We ran DFT-r2SCAN on SrMg2Sn2O7 [#139] and found that its formation energy per atom is -2.43 eV/atom. When Rb2TaSCl5 [#107] is calculated with DFT-HSE06, the formation energy per atom is -1.73 eV/atom. We ran SevenNet-0 (machine-learned potential) on Fe2CoPt6Ni3 [C2/m] and found that its formation energy per atom is -0.13 eV/atom. We ran RPA@r²SCAN on CoAlSi [#62] and found that its formation energy per atom is -0.36 eV/atom. When SnSe2 (P-3m1) is measured, the formation enthalpy is -124.7 kJ/mol (298 K). We ran rev-vdW-DF2 on tin diselenide [#166] and found that its formation energy per atom is -0.34 eV/atom. When MnGaRhO6 [#102] is calculated with r²SCAN+U, the formation energy per atom is -1.51 eV/atom. When LaMo6Se4S4 [#1] is calculated with DFT-r2SCAN, the formation energy per atom is -1.01 eV/atom. We ran DFT-r2SCAN on Cu5Al4 [#139] and found that its formation energy per atom is -0.16 eV/atom. We ran r²SCAN+rVV10 on TlSb3S5 [#14] and found that its formation energy per atom is -0.36 eV/atom. When HfTcPtAl [#216] is calculated with DFT-r2SCAN, the formation energy per atom is -0.88 eV/atom. When CdZn2Bi2 [P-3m1] is calculated with r²SCAN-L (remark: doubtful: it includes the strain energy of another functional's geometry), the formation energy per atom is 0.10 eV/atom. When Sc3Fe2Si3 [#63] is calculated with DFT-r2SCAN, the formation energy per atom is -0.68 eV/atom. When KGeH3 [P21/m] is calculated with PET-MAD-S 1.6 (machine-learned potential), the formation energy per atom is -0.15 eV/atom. We ran DFT-r2SCAN on Sc2Fe [#139] and found that its formation energy per atom is 0.03 eV/atom. We ran DFT-r2SCAN on MoSi2-type Hf2Cu [#139] and found that its formation energy per atom is -0.15 eV/atom. We ran r²SCAN+U on SrMn2O4 [#59] and found that its formation energy per atom is -2.40 eV/atom.